When NpInK$_{2}$Br$_{8}$ (P2/m) is calculated with r2SCAN+rVV10, the effective density of states for holes at T = 300 K is 6.6e+20 per cm³, the splitting between the top valence band and the next same-spin band is 0.17 eV and the absolute energy difference between the majority- and minority-spin VBMs is 1.72 eV.